DFT results

Task: estimate the LAK result for intermetallic MoRh₃Zn₂ in P4/mmm.
Answer: density of states N(E) averaged over approximately EF ± 0.2 eV 0.561 states/eV per atom

Q: What does vdW-DF3-opt2 give for MgAl₂Se₄ (magnesium aluminum selenide) in R3̄m?
A: The lowest zone-center optical phonon frequency (negative if imaginary) is 39.76 cm-1.